DFT (r2SCAN) run on ordered Sc0.5In0.5N (space group Cm) finished: conventional cell volume (24 atoms) = 289.9 Å³, volume per atom = 12.08 Å³
hybrid DFT (HSE06) run on Ti2TaSiGe5 (space group C2) finished: unit cell volume (Z = 2) = 277.3 Å³, volume per atom = 15.40 Å³